DFT results

Formula  Space group  Case  Functional  Volume [Å³ per atom]
VW  P4/mmm  (3,3) superlattice  PET-OMat-S (machine-learned potential)  15